Computed values

monoclinic bismuth triborate [C2, no. 5] / r2SCAN+rVV10 / static dielectric constant: 34; vs measured: static permittivity = 13.8 (α, single crystal, 298 K, component eps33, constant stress)